First-principles data

formula	symmetry	system	theory	remark	result	lab value
monoclinic SrCu2(SeO3)2Cl2	P2_1, no. 4	-	DFT (r2SCAN)	-	energy above hull 0.0 meV/atom; cohesive energy 3.93 eV/atom; density 4.30 g/cm³	-
monoclinic NaLa2TaO6	P2_1/c, no. 14	+3% shear, axes [010] and [001]	DFT (r2SCAN)	-	energy relative to the unstrained cell 2.605 meV/atom; shear stress 2.011 GPa	-
tetragonal Pt2ZnGa	P4/mmm, no. 123	-	DFT (r2SCAN)	-	unscreened plasma energy of free electrons 7.47 eV; least unscreened plasma energy over polarisations 6.16 eV; lowest plasmon 16.14 eV; plasmonic quality −ε1/ε2 at 633 nm 0.26; sunlight absorbed by an opaque piece 37 %; daylight through a 10 nm film 39 %	-
Bi4Se2S	R-3m	-	r2SCAN+rVV10	-	colour CIELAB (L*) 75; colour CIELAB (a*) 0.00; colour CIELAB (b*) -7; colour CIELAB (C*) 7	-
tetragonal PdCuSn	P4/nmm, no. 129	-	DFT (PBEsol)	-	density 9.750 g/cm³; mean distance to the nearest neighbour 2.671 Å; lattice constant a 3.878 Å; lattice constant c 6.539 Å; mean distance from the Cu site to its 12 nearest neighbours 2.731 Å	-
Ag2BiO3	Pnn2	-	DFT (r2SCAN)	-	formation energy -0.6 eV/atom	-
monoclinic RbNpCl5	C2/c, no. 15	-	r2SCAN+rVV10	-	sizes of spin moments (with spin-orbit coupling, Np) 2.68 μB	-
hexagonal Hf3NiZn2Al3	P-62m, no. 189	-	DFT (r2SCAN)	-	reflectance (450 nm) 53 %; reflectance (550 nm) 56 %; reflectance (633 nm) 56 %; reflectance (650 nm) 56 %	-
tetragonal KMgSb	P4/nmm, no. 129	light: 520, lifetime: 1, gap: HSE06, bands: semilocal	a photovoltaic cell's simulation (drift-diffusion, with HSE06's gap and AMSET on r2SCAN's bands)	-	cell efficiency under the laser at 520 nm 39.8 %; open-circuit voltage under the laser at 520 nm 1.23 V; short-circuit current per watt under the laser at 520 nm 391 mA/W; fill factor under the laser at 520 nm 83 %	-
orthorhombic W5Mo	Cmmm, no. 65	-	DFT (r2SCAN)	metallic, and in good metals electrons carry most of the heat	bulk over shear modulus 2.01; longitudinal sound speed 5.42 km/s; transverse sound speed 2.97 km/s; mean sound speed 3.31 km/s; Debye temperature 392 K; minimum lattice thermal conductivity 1.0 W/(m K)	-
monoclinic K2Cu2PuTe4	C2/m, no. 12	-	r2SCAN+rVV10	-	volume 30 Å³/atom	-
Li2EuGeS4	I-42m	-	PBE0	-	lattice constant a 6.535 Å; lattice constant c 7.774 Å	a = 6.545, c = 7.696 Å (tetragonal, 173 K)